Calculations on hexagonal Ti2Se3Te (No. 187) with rev-vdW-DF2 yield a conventional cell volume of 276.9 Å³ and a number of formula units Z of 2. Calculations on tetragonal Na2N3I (No. 127) with r2SCAN yield a volume of the conventional unit cell (Z = 2) of 226.0 Å³. Calculations on monoclinic In6Al3GaP10 (No. 6) with PBEsol yield a unit cell volume of 465.9 Å³, a number of atoms in the cell of 20 and a volume per atom of 23.30 Å³. With PET-OMAD-S (machine-learned potential), we obtain for L10 CuPd a volume of the conventional unit cell of 25.97 Å³ and a number of atoms in the cell of 2. Calculations on trigonal Li2Ba3Zr(PO4)4 (No. 147) with r2SCAN yield a cell volume (Z = 1) of 373.4 Å³ and a volume per atom of 14.36 Å³. Calculations on ilmenite TiNiO3 with r²SCAN+rVV10 (remark: not the ground state) yield a conventional cell volume (hexagonal axes) of 297.6 Å³ and a number of atoms in the cell of 30. Calculations on SrO (P3m1) with r2SCAN yield a cell volume V (10 atoms) of 191.4 Å³. With MACE-MPA-0 (machine-learned potential), we obtain for monoclinic Cd2SbAsS4Br2 (No. 8) a cell volume V of 521.2 Å³ and a number of atoms in the cell of 20.